DFT results

- SnCuAg2 in Pmm2: MACE-MPA-0 (machine-learned potential) volume of the conventional unit cell 142.8 Å³, number of formula units Z 2, volume per atom 17.85 Å³
- YNiAl2 in Cmcm: SevenNet-l3i5 (machine-learned potential) volume of the conventional unit cell 286.3 Å³, number of atoms in the cell 16, volume per atom 17.89 Å³
- TaZrGe2 in P4/mmm: PBEsol unit cell volume 74.17 Å³, number of atoms in the cell 4, volume per atom 18.54 Å³
- Al2NaKS4 in I422: HSEsol unit cell volume 335.4 Å³, number of formula units Z 2
- Ga3B2Sb5 in R3m: PBEsol unit cell volume (hexagonal axes, 30 atoms) 720.8 Å³
- Al2KCsCl8 in R-3: r²SCAN+rVV10 volume of the conventional unit cell (hexagonal axes) 1073 Å³, number of formula units Z 3, volume per atom 29.80 Å³
- tungsten: PBEsol+SOC unit cell volume (2 atoms) 31.12 Å³
- Ba2AsCl in R-3m: LDA conventional cell volume (hexagonal axes, 12 atoms) 404.3 Å³
- Ti3ZrC2Sb2 in P3m1: r2SCAN cell volume V 125.4 Å³, number of atoms in the cell 8
- Sb2STe2 in R3m: PBE+D3(BJ) cell volume V (hexagonal axes, 15 atoms) 424.0 Å³, volume per atom 28.27 Å³
- GaMnSe2I in P2/m: PBEsol (remark: not the ground state) unit cell volume (Z = 1) 127.7 Å³
- In6GaP7 in R3m: GFN1-xTB (tight binding) volume of the unit cell (hexagonal axes) 1087 Å³, number of atoms in the cell 42